DFT results

Fr₂EuH₄ (francium europium hydride) [I4/mmm, no. 139]; r2SCAN+rVV10; unit cell volume 354.8 Å³; number of atoms in the cell 14; volume per atom 25.34 Å³
Ga₃AlP₃As [Pmm2, no. 25]; DFT (r2SCAN); unit cell volume (16 atoms) 334.4 Å³; volume per atom 20.90 Å³
UIr₂Ge₂ (uranium iridium germanide) [I4/mmm, no. 139]; CHGNet 0.3.0 (machine-learned potential) (remark: not the ground state); unit cell volume (Z = 2) 176.9 Å³
Ta₂Cr₃C₂ (tantalum chromium carbide) [I4/mmm, no. 139]; DFT (r2SCAN); unit cell volume 173.2 Å³; number of formula units Z 2
K₂RhO₃ (potassium rhodium oxide) [Cmcm, no. 63]; DFT (r2SCAN); unit cell volume 396.0 Å³; number of formula units Z 4
Ti-Co-Cu compound Ti₄CoCu₃ [I4mm, no. 107]; DFT (r2SCAN); unit cell volume 221.4 Å³; number of formula units Z 2
HfS [I41md]; B3PW91; unit cell volume (8 atoms) 135.3 Å³; volume per atom 16.91 Å³
Nb3Mo3C2N4 [P-3m1]; PET-MAD-S 1.6 (machine-learned potential); unit cell volume 128.5 Å³; number of formula units Z 1
ZrSi3O8 [P-4m2]; DFT (PBEsol); unit cell volume 240.1 Å³; number of formula units Z 1
CaTi2Cu3 [P4/mmm]; hybrid DFT (HSE06) (remark: doubtful); unit cell volume 101.4 Å³; number of formula units Z 1
URuB₄ (uranium ruthenium boride) [Cmmm, no. 65]; DFT (r2SCAN); unit cell volume 240.1 Å³; number of atoms in the cell 24
Mn₂Co₃Sb₄ (manganese cobalt antimonide) [P4₂/m, no. 84]; DFT (r2SCAN); unit cell volume (18 atoms) 346.7 Å³